PtNi [#38] by DFT-r2SCAN -> cell volume 159.7 Å³, number of formula units Z 6
ordered Sn0.25Ge0.5Si0.25 [#33] by DFT-r2SCAN -> volume of the conventional unit cell (48 atoms) 1182 Å³
ordered InP0.5As0.25Sb0.25 [#25] by GFN1-xTB (tight binding) -> cell volume V 229.6 Å³, number of atoms in the cell 8
AgNi2Pt6Fe3 [#12] by DFT-PBE -> unit-cell volume 343.5 Å³, number of formula units Z 2, volume per atom 14.31 Å³
Pb5SSe4 [#139] by GFN1-xTB (tight binding) -> unit cell volume 508.0 Å³, number of formula units Z 2
Cu3Au [#25] by EAM (force field) -> cell volume (4 atoms) 53.26 Å³
NpRb4Se5 [#79] by r2SCAN+rVV10 -> cell volume V 718.4 Å³, number of atoms in the cell 20
Hf2Rh [I4/mcm] by DFT-PBEsol -> unit cell volume 225.6 Å³, number of atoms in the cell 12
Zn3HgCdTe5 [#160] by Stillinger-Weber (force field) -> cell volume V (hexagonal axes) 912.9 Å³, number of formula units Z 3
ZnIO4H [#9] by r2SCAN+rVV10 -> cell volume V (28 atoms) 385.3 Å³
Ca6AuBi5 [Cmmm] by r2SCAN+rVV10 -> unit cell volume 701.5 Å³, number of formula units Z 2
monoclinic zirconium oxide [#14] by DFT-r2SCAN -> volume of the unit cell (Z = 4) 141.8 Å³, volume per atom 11.82 Å³
VO(PO4) [P4/nmm] by DFT-r2SCAN -> conventional cell volume (Z = 2) 164.8 Å³, volume per atom 11.77 Å³
Hg2STe [P-4m2] by DFT (LDA) -> cell volume 116.2 Å³, number of atoms in the cell 4
Ag3Pt [#221] by HISS -> cell volume V (4 atoms) 67.35 Å³, volume per atom 16.84 Å³
rock-salt praseodymium monoarsenide by OFR2 -> cell volume 218.9 Å³, number of atoms in the cell 8, volume per atom 27.36 Å³